Computed values

With r2SCAN, we obtain for Zr2B3 (Cmcm) a cell volume (20 atoms) of 231.4 Å³ and a volume per atom of 11.57 Å³.
With r2SCAN, we obtain for Ag2Au9Cu (P4/mmm, tetragonal) a cell volume V of 203.8 Å³, a number of atoms in the cell of 12 and a volume per atom of 16.98 Å³.
With BEEF-vdW, we obtain for Ag2Ga2Pr (I4/mmm, tetragonal) a volume of the conventional unit cell of 216.7 Å³ and a number of atoms in the cell of 10.
Calculations on AlTa2 (I4/mcm, tetragonal) with r2SCAN yield a volume of the unit cell (Z = 4) of 205.0 Å³ and a volume per atom of 17.08 Å³.
With PBEsol, we obtain for 1T-NiTe2 (P-3m1, trigonal) a cell volume V (3 atoms) of 67.22 Å³ and a volume per atom of 22.41 Å³.
With PBEsol, we obtain for ScAl3Se4Te2 (C2) a cell volume V (Z = 2) of 484.6 Å³.
With r2SCAN, we obtain for NbGaSb (P4/nmm) a conventional cell volume of 115.8 Å³ and a number of atoms in the cell of 6.
Calculations on AlCuRu (P4/nmm, tetragonal) with MS-B86bl yield a conventional cell volume (6 atoms) of 77.01 Å³ and a volume per atom of 12.84 Å³.
Calculations on Li3Ni2Sb3Y2 (P3m1, trigonal) with r2SCAN yield a unit cell volume of 199.4 Å³ and a number of formula units Z of 1.
With HSE12s, we obtain for Hf2NTi (Cmmm, orthorhombic) a volume of the conventional unit cell (8 atoms) of 131.0 Å³.
With r²SCAN+SOC, we obtain for SbTa (P213, cubic) a cell volume V of 158.9 Å³, a number of formula units Z of 4 and a volume per atom of 19.86 Å³.
Calculations on cubic CoLaO3 with r²SCAN+U yield a volume of the unit cell of 54.60 Å³ and a number of formula units Z of 1.
Calculations on CKN4Na3Si (Cm, monoclinic) with r2SCAN yield a conventional cell volume (20 atoms) of 316.6 Å³.
With LDA, we obtain for Ba2Zn (I4/mmm, tetragonal) a conventional cell volume (Z = 2) of 226.8 Å³.
With PBEsol, we obtain for Cu3Au-type Pt3Ti a unit-cell volume of 59.24 Å³ and a number of formula units Z of 1.
With r2SCAN, we obtain for CoNi3O6 (R3, rhombohedral) a unit cell volume (hexagonal axes, 30 atoms) of 264.9 Å³.
With r2SCAN, we obtain for GaAl4AsSb4 (P1) a volume of the unit cell of 279.7 Å³, a number of formula units Z of 1 and a volume per atom of 27.97 Å³.
Calculations on C3CrY3 (Cmcm, orthorhombic) with PBEsol yield a conventional cell volume (Z = 4) of 439.9 Å³.
With r2SCAN, we obtain for MAX-phase CGaV2 a cell volume of 94.24 Å³, a number of atoms in the cell of 8 and a volume per atom of 11.78 Å³.
With PBE, we obtain for In2Si2Sr (I4/mmm, tetragonal) a unit cell volume of 250.6 Å³ and a number of formula units Z of 2.
Calculations on Po3Ra (P4/mbm, tetragonal) with PBEsol yield a volume of the unit cell (8 atoms) of 301.4 Å³ and a volume per atom of 37.67 Å³.
With LDA, we obtain for Zr2Rh2BiSb (P-4m2) a unit cell volume (6 atoms) of 124.3 Å³.
With r2SCAN, we obtain for Tb2Ti2O7 (Fd-3m) a unit cell volume (88 atoms) of 1036 Å³ and a volume per atom of 11.77 Å³.
Calculations on Ni3IrPt2 (P3m1) with r2SCAN yield a unit-cell volume (Z = 1) of 79.08 Å³.
Calculations on BaMgZn3 (P42/mmc, tetragonal) with r2SCAN yield a conventional cell volume of 237.6 Å³ and a number of atoms in the cell of 10.
Calculations on 1T-Se2Zr with vdW-DF3-opt2 yield a conventional cell volume (Z = 1) of 74.67 Å³.
Calculations on CdS3Se2Zn4 (R3m, rhombohedral) with PBEsol yield a conventional cell volume (hexagonal axes) of 527.1 Å³, a number of formula units Z of 3 and a volume per atom of 17.57 Å³.
Calculations on BaI4Sr (P4/mmm, tetragonal) with r²SCAN+rVV10 yield a unit cell volume of 266.9 Å³ and a number of formula units Z of 1.
With EAM (force field), we obtain for Pt a unit cell volume of 60.24 Å³ and a number of atoms in the cell of 4.
With r²SCAN+rVV10, we obtain for Mo3O4F4 (P3m1) a cell volume of 141.2 Å³ and a number of atoms in the cell of 11.
With PBE, we obtain for Al2Co2Er5 (Pbam, orthorhombic) a unit-cell volume of 395.3 Å³ and a number of formula units Z of 2.
With r2SCAN, we obtain for Al4Co2Fe (I4/mmm, tetragonal) (remark: doubtful) a cell volume V of 182.0 Å³, a number of atoms in the cell of 14 and a volume per atom of 13.00 Å³.